compound & space group & functional & volume [Å³ per atom] \\
\hline
Al$_{7}$Au$_{2}$Mg$_{3}$ & R$\bar{3}$m & DFT (r2SCAN) & 18.2 \\